DFT results

* B1 yttrium nitride, [001]–[110] shear strain: +3.6%: r2SCAN+rVV10 strain energy per atom 7.748 meV per atom, τ_shear 4.733 GPa